ZnSnTe2 [P3m1] by HSE06+D3(BJ) → cell volume 253.3 Å³, number of atoms in the cell 8